alpha-quartz GeO2 in P3121, Si on Ge's site next to interstitial H
functional: HSE06
remark: the host may rearrange around Si_Ge–H_i(-1)
metastable (0/−) CTL above the VBM: 4.39 eV
metastable (0/−) CTL below the CBM: 1.08 eV

beta-Si3N4 in P63/m, P on Si's site next to P on Si's site
functional: HSE06
metastable (−/2−) CTL above the VBM: 4.29 eV
metastable (−/2−) CTL below the CBM: 1.48 eV

B4 ZnO, complex of a H interstitial and a F-on-O substitution
functional: HSE06
metastable (+/0) CTL above the VBM: 1.18 eV
metastable (+/0) CTL below the CBM: 1.36 eV

alpha-Al₂O₃ in #167, complex of a Si-on-Al substitution and a Si-on-Al substitution
functional: HSE06
metastable (2+/+) CTL above the VBM: 6.86 eV
metastable (2+/+) CTL below the CBM: 1.24 eV
metastable (+/0) CTL above the VBM: 5.99 eV
metastable (+/0) CTL below the CBM: 2.12 eV
metastable (0/−) CTL above the VBM: 6.56 eV
metastable (0/−) CTL below the CBM: 1.55 eV